First-principles data

SrFe2O5 in Pbam, no. 55 / r2SCAN+U / formation energy per atom -1.86 eV/atom